We ran r²SCAN with independent particles and r²SCAN's gap, at long wavelengths on Cr8O21 (space group P-1, triclinic) (gap: own, wavelength: 612, thickness: 500) and found that its long-wave refractive index by independent particles is 2.53 and its long-wave birefringence by independent particles is 0.134.